{"formula": "C2Lu6NO2", "sg": "C2/m, no. 12", "xc": "r²SCAN", "energy of formation [eV per atom]": -1.84}
{"formula": "Ru2YZr", "sg": "Fm-3m, no. 225", "xc": "r²SCAN", "electrons per atom (filled shells, Y 4d)": 2.2, "band centre from the Fermi level (filled shells, Y 4d) [eV]": -2.21, "electrons per atom (filled shells, Zr 4d)": 2.8, "band centre from the Fermi level (filled shells, Zr 4d) [eV]": -2.19, "electrons per atom (filled shells, Ru 4d)": 7.4, "band centre from the Fermi level (filled shells, Ru 4d) [eV]": -1.91}
{"formula": "CsH3Li2O3", "sg": "P21/m, no. 11", "xc": "r²SCAN", "field gradient Vzz (Cs) [×10²¹ V/m²]": 2.75, "field gradient's asymmetry (Cs)": 0.97, "quadrupole coupling size (Cs) [MHz]": 0.228, "highest NQR line (Cs) [MHz]": 0.044, "field gradient Vzz (Li) [×10²¹ V/m²]": -0.136, "field gradient's asymmetry (Li)": 0.99}
{"formula": "SrSn3S4", "sg": "Pm", "xc": "DD-RSH-CAM with spin-orbit coupling", "calculated excess of the least direct gap over the band gap by DD-RSH-CAM [eV]": 0.09}
{"formula": "Ag2Si3Y2", "sg": "Cmcm, no. 63", "xc": "r²SCAN", "states at the Fermi level [per eV per atom]": 0.24}
{"formula": "GeMn3", "sg": "Pm-3m, no. 221", "xc": "mBEEF", "remark": "doubtful", "volume [Å³ per atom]": 12.2}
{"formula": "Ba2NpTe6Tl3", "sg": "C2/m, no. 12", "xc": "r2SCAN+rVV10", "field gradient Vzz (Ba) [×10²¹ V/m²]": 4.54, "field gradient's asymmetry (Ba)": 0.17, "quadrupole coupling size (Ba) [MHz]": 25.9, "highest NQR line (Ba) [MHz]": 13.0}
{"formula": "CaBiAlO4", "sg": "Cmcm", "xc": "r²SCAN", "electron mass (along c) [m_e]": 0.69, "electron mass (along b) [m_e]": 0.77, "electron mass (along a) [m_e]": 2.2}
{"formula": "Ba3AlSb3", "sg": "Cmce", "xc": "HSE", "calculated least direct gap [eV]": 0.98, "calculated band gap with spin-orbit coupling [eV]": 0.80, "calculated least direct gap with spin-orbit coupling [eV]": 0.80}
{"formula": "glassy 70.4Al2O3·14.8La2O3·14.8TiO2", "xc": "r2SCAN+rVV10", "remark": "a learned potential made the glass", "harmonic heat capacity (500 K) [J/(g K)]": 0.760, "harmonic heat capacity (600 K) [J/(g K)]": 0.796}
{"formula": "Pm-3m KMgF3(110) on I4/mmm Bi2O2Te(103)", "xc": "r2SCAN+rVV10", "work of separation [J/m²]": 0.81, "shortest distance across [Å]": 2.09, "interface dipole [eV]": 0.12}
{"formula": "Fe2Pt4Cu3", "sg": "C2/m", "xc": "r²SCAN", "electrons per atom (filled shells, Fe 3d)": 6.4, "band centre from the Fermi level (filled shells, Fe 3d) [eV]": -3.80, "electrons per atom (filled shells, Pt 5d)": 9.1, "band centre from the Fermi level (filled shells, Pt 5d) [eV]": -3.63, "electrons per atom (filled shells, Cu 3d)": 9.7, "band centre from the Fermi level (filled shells, Cu 3d) [eV]": -2.76}
{"formula": "F8Sr2Th", "sg": "I4/mmm, no. 139", "xc": "HSE", "calculated band gap [eV]": 9.07}
{"formula": "Ru2SiZn", "sg": "Cmcm, no. 63", "xc": "r²SCAN", "electrons per atom (filled shells, Ru 4d)": 7.6, "band centre from the Fermi level (filled shells, Ru 4d) [eV]": -2.65, "electrons per atom (filled shells, Zn 3d)": 9.9, "band centre from the Fermi level (filled shells, Zn 3d) [eV]": -7.26, "electrons per atom (filled shells, Si 3p)": 2.6, "band centre from the Fermi level (filled shells, Si 3p) [eV]": -4.55}
{"formula": "YCu5 (0001) (P6/mmm) deposited on Ni3Si (111) (Pm-3m)", "xc": "r2SCAN+rVV10", "work of separation [J/m²]": 3.82, "shortest distance across [Å]": 2.46, "contact potential [eV]": -1.06}
{"formula": "HfO7Si2Sr", "sg": "C2, no. 5", "xc": "r²SCAN", "electronic permittivity": 3.12, "ionic permittivity": 7.96, "refractive index": 1.77, "birefringence": 0.048, "reflectance below the gap": 0.077, "electronic polarisability [Å³ per formula unit]": 13.9}